First-principles data

Q: What does r²SCAN give for RhPdZn2 (P4/mmm)?
A: The volume of the unit cell is 54.15 Å³ and the number of formula units Z is 1.

Q: What does r²SCAN+rVV10 give for ZnRb2GeTe4 (C2/c)?
A: The volume of the unit cell (64 atoms) is 2356 Å³.

Task: estimate the PBE result for PtMnF8 (Imm2).
Answer: volume of the unit cell (Z = 2) 261.6 Å³ and volume per atom 13.08 Å³

Q: What does r²SCAN give for FeReW (P3m1)?
A: The volume of the unit cell (Z = 1) is 43.11 Å³.